formula  space group  theory  remark  result
Ti6Ni7Zn16  Fm-3m  DFT (r2SCAN)  -  volume of the conventional unit cell (Z = 4) 1574 Å³; volume per atom 13.57 Å³
Ba2HfVO6  P4/mmm  PET-OMat-S (machine-learned potential)  -  volume of the conventional unit cell (10 atoms) 138.3 Å³
ZrRuCoGa  F-43m  DFT (r2SCAN)  -  volume of the conventional unit cell (16 atoms) 231.8 Å³
LaAl3Te6  P4/ncc  r2SCAN+rVV10  -  volume of the conventional unit cell (40 atoms) 1330 Å³
FeB-type TiSi  Pnma  hybrid DFT (HSE06)  -  volume of the conventional unit cell (Z = 4) 116.5 Å³; volume per atom 14.56 Å³
rock-salt EuO  -  HSE06+D3  -  volume of the conventional unit cell 128.8 Å³; number of formula units Z 4
Hf5ZrN6  P-62m  DFT (PBE)  -  volume of the conventional unit cell (Z = 1) 142.1 Å³
NbAu2Zn3  P4/mmm  hybrid DFT (HSE06)  -  volume of the conventional unit cell (Z = 1) 95.72 Å³
CaSc2HfO6  R-3  DFT (r2SCAN)  -  volume of the conventional unit cell (hexagonal axes, Z = 3) 418.9 Å³
Hg4Br3Cl3I2  Fmm2  rVV10  -  volume of the conventional unit cell 1592 Å³; number of formula units Z 4; volume per atom 33.17 Å³
Mn3Fe2Ge3O12  Ia-3d  r2SCAN+U  -  volume of the conventional unit cell (Z = 8) 1773 Å³; volume per atom 11.08 Å³
Hg2Be3Se5  R3m  DFT (r2SCAN)  -  volume of the conventional unit cell (hexagonal axes) 651.5 Å³; number of atoms in the cell 30
In5Ga3N8  C222  PET-OMat-S (machine-learned potential)  -  volume of the conventional unit cell 380.9 Å³; number of atoms in the cell 32
Li3Si  R-3m  DFT (PBE)  -  volume of the conventional unit cell (hexagonal axes) 347.5 Å³; number of formula units Z 6
TaAu3Ni  C2/c  DFT (PBEsol)  -  volume of the conventional unit cell (Z = 4) 313.5 Å³; volume per atom 15.67 Å³
HfZrO4  P-4m2  MACE-MPA-0 (machine-learned potential)  -  volume of the conventional unit cell (6 atoms) 69.21 Å³
Tl4PbBi3  Pmm2  DFT (r2SCAN)  -  volume of the conventional unit cell 254.3 Å³; number of formula units Z 1
BaMgAuGa2  Imm2  DFT (r2SCAN)  -  volume of the conventional unit cell (Z = 2) 236.5 Å³
La4Ag5Sb7  I-42m  r2SCAN+rVV10  -  volume of the conventional unit cell (32 atoms) 833.6 Å³
tetragonal BaTiO3  P4mm  rigid-ion Morse (force field)  doubtful  volume of the conventional unit cell 64.12 Å³; number of atoms in the cell 5
LaPaO4  P4/mmm  DFT (r2SCAN)  -  volume of the conventional unit cell (Z = 2) 168.2 Å³
AgLiTa2S6  Cmmm  DFT (PBEsol)  -  volume of the conventional unit cell (Z = 2) 387.8 Å³
V6O13  C2/m  RPBE  it relaxed far from the starting structure  volume of the conventional unit cell (Z = 2) 539.6 Å³
Cu2Ti8O17  P-1  r2SCAN+U  -  volume of the conventional unit cell 722.5 Å³; number of atoms in the cell 54; volume per atom 13.38 Å³